Simulation summary

Within r2SCAN, Pb3Ni on amorphous Al2O3 (remark: a learned potential made the glass) is found to have a Φ<sub>m</sub>,vac (separated metal slab) of 3.94 eV and an unrelaxed W<sub>sep</sub> of 0.235 J/m².